r²SCAN run on tetragonal CaGaSiZn2 (No. 119) finished: theoretical band gap = 0.00 eV
r2SCAN+SOC run on monoclinic aluminum niobate, holes finished: Seebeck coefficient at 900 K (doping 1e+18 per cm³) = 862 μV/K, Seebeck coefficient at 900 K (doping 1e+19 per cm³) = 664 μV/K, Seebeck coefficient at 900 K (doping 1e+20 per cm³) = 466 μV/K, Seebeck coefficient at 900 K (doping 1e+21 per cm³) = 269 μV/K
r²SCAN run on tetragonal AlAu4In2Sr2 (No. 139) finished: colour CIELAB (L*) = 84, colour CIELAB (a*) = 5, colour CIELAB (b*) = 5, colour CIELAB (C*) = 7
r2SCANh run on orthorhombic Ga16Mo7O48S (No. 69) finished: theoretical band gap = 1.74 eV